DFT results

Calculations on Hf₂InN in R3m, no. 160 with r²SCAN (remark: metallic, and in good metals electrons carry most of the heat) yield an electronic thermal conductivity LσT at 300 K (Wiedemann–Franz) of 30 W m-1 K-1, a B/G ratio of 1.57, a longitudinal sound velocity of 4.87 km s⁻¹, a S-wave velocity V_S of 2.86 km s⁻¹, a mean acoustic wave velocity of 3.17 km s⁻¹, a Θ_D of 369 K and a theoretical minimum κ_L of 0.90 W m-1 K-1.
Calculations on Na2Li2ZrO4 in C2/m with MACE-MPA-0 (machine-learned potential) yield a bulk modulus B of 61 GPa.